monoclinic Rb3PuF6 [C2]
functional: r2SCAN+U
site moments (Pu): 4.37 μB

monoclinic Sr4RhGa [C2/c]
functional: r²SCAN
site moments (Ga): -0.07 μB

tetragonal Ba2Ca2Sb2F [I4/mmm]
functional: r2SCAN+rVV10
site moments (Ba): 0.12 μB

monoclinic LiPbRu2O8 [C2/m]
functional: r²SCAN
site moments (Ru): 0.59 μB

trigonal CsNpVCl6 [P312]
functional: r2SCAN+U
site moments (Np): 3.71 μB
site moments (V): 2.52 μB

cubic CrMnRhZn [F-43m]
functional: r²SCAN
site moments (Cr): -3.35 μB
site moments (Mn): 3.71 μB
site moments (Rh): 0.23 μB
site moments (Zn): -0.04 μB

monoclinic RbVBrCl4 [C2/m]
functional: r2SCAN+U+rVV10
site moments (V): 0.94 μB

rhombohedral Ac6NpO12 [R-3]
functional: r²SCAN
site moments (Np): 1.05 μB